[GFN1-xTB (tight binding)] GaAlP2 [R3m, No. 160]: energy relative to the P-4m2 structure = 3.17 meV/atom
[r2SCAN meta-GGA] CaY2HfAs4 [P2/m, No. 10]: unscreened plasma energy of free electrons = 2.06 eV, least unscreened plasma energy over polarisations = 1.97 eV, lowest plasmon = 16.88 eV, sunlight absorbed by an opaque piece = 61 %, daylight through a 10 nm film = 34 %, width of hyperbolic range = 0.00 eV